{"compound": "Co8H", "space_group": "R-3m", "method": "r2SCAN", "cell volume V (hexagonal axes) [Å³]": 267.6, "number of formula units Z": 3}
{"compound": "Ti4Fe2SiP2", "space_group": "Amm2", "method": "PBE", "cell volume V [Å³]": 241.7, "number of formula units Z": 2, "volume per atom [Å³]": 13.43}
{"compound": "gamma-indium sesquiselenide", "space_group": "P61", "method": "r2SCAN", "cell volume V (30 atoms) [Å³]": 900.3}
{"compound": "Ga2NP", "space_group": "R3m", "method": "LDA", "cell volume V (hexagonal axes, 12 atoms) [Å³]": 183.5}
{"compound": "Ga4PN3", "space_group": "P-43m", "method": "PET-OMat-S (machine-learned potential)", "cell volume V [Å³]": 110.6, "number of formula units Z": 1}
{"compound": "YbAg2Se2", "space_group": "P-3m1", "method": "r2SCAN", "cell volume V (5 atoms) [Å³]": 114.5, "volume per atom [Å³]": 22.90}
{"compound": "Be2GeSiP4", "space_group": "I-4", "method": "r²SCAN+rVV10", "cell volume V [Å³]": 271.5, "number of formula units Z": 2}
{"compound": "Ba3Sc4O9", "space_group": "R-3", "method": "MACE-MPA-0 (machine-learned potential)", "cell volume V (hexagonal axes, Z = 3) [Å³]": 712.9}
{"compound": "Ta2NbW5", "space_group": "Fmm2", "method": "PBEsol", "cell volume V (Z = 4) [Å³]": 520.5, "volume per atom [Å³]": 16.27}
{"compound": "La2SI2", "space_group": "R-3m", "method": "r²SCAN+rVV10", "cell volume V (hexagonal axes) [Å³]": 510.7, "number of atoms in the cell": 15}
{"compound": "hcp indium metal", "method": "TM", "cell volume V [Å³]": 50.14, "number of atoms in the cell": 2, "volume per atom [Å³]": 25.07}
{"compound": "ZrMo3B4", "space_group": "Pmm2", "method": "PBEsol", "cell volume V (8 atoms) [Å³]": 86.59}